DFT results

Calculations on Ti5Mo6Cu [Immm] with PBEsol+DMFT yield a Sommerfeld constant of 42.37 mJ/(mol K²).
With PBEsol+DMFT, we obtain for NiAuAg2 intermetallic [R3m, rhombohedral] a Sommerfeld constant of 11.924 mJ/(mol K²).
Calculations on CoGa intermetallic [P213, cubic] with PBEsol+DMFT yield a Sommerfeld constant of 5.142 mJ/(mol K²).
With PBEsol+DMFT, we obtain for VPd2Cu [I4/mmm] a Sommerfeld constant of 22.836 mJ/(mol K²).
With PBEsol+DMFT, we obtain for CrRuFeAl [F-43m] a Sommerfeld constant of 24.912 mJ/(mol K²).
Calculations on CoW intermetallic [Pm-3m, cubic] (on the lattice of CoFe) with PBEsol+DMFT yield a Sommerfeld constant of 8.750 mJ/(mol K²).
With PBEsol+DMFT, we obtain for NbPt3 intermetallic [Pm-3m, cubic] (on the lattice of NbIr3) a Sommerfeld constant of 16.104 mJ/(mol K²).
With PBEsol+DMFT, we obtain for RuCo4Al4Si (ruthenium cobalt aluminum silicide) [Amm2, orthorhombic] a Sommerfeld constant of 12.13 mJ/(mol K²).
With PBEsol+DMFT, we obtain for CoPb2 intermetallic [I4/mcm, tetragonal] a Sommerfeld constant of 8.727 mJ/(mol K²).
With PBEsol+DMFT, we obtain for V3Co4Zn intermetallic [R-3m, rhombohedral] (on the lattice of Ti3Co4Zn) a Sommerfeld constant of 94.72 mJ/(mol K²).
With PBEsol+DMFT, we obtain for TaCo2B2 (tantalum cobalt boride) [Fmmm, orthorhombic] a Sommerfeld constant of 7.510 mJ/(mol K²).
With PBEsol+DMFT, we obtain for Hf2MoAg intermetallic [P4/mmm, tetragonal] a Sommerfeld constant of 7.744 mJ/(mol K²).
Calculations on the (001) surface of CoSe2 [Fd-3m] (4.8 Å film) with PBEsol+DMFT yield a Sommerfeld constant of 4.767 mJ/(mol K²).
With PBEsol+DMFT, we obtain for Co2Pt8ZnCd intermetallic [I4/mmm, tetragonal] (at 15 GPa) a Sommerfeld constant of 122.9 mJ/(mol K²).
With PBEsol+DMFT, we obtain for ScCo2Al2 intermetallic [I4/mmm, tetragonal] a Sommerfeld constant of 7.525 mJ/(mol K²).
Calculations on Nb2PtNi intermetallic [I4/mmm, tetragonal] with PBEsol+DMFT yield a Sommerfeld constant of 9.004 mJ/(mol K²).